Calculated properties

Cu3Au-type Ir3Hf, at 2 GPa; HSE06; calculated band-gap energy: 0.00 eV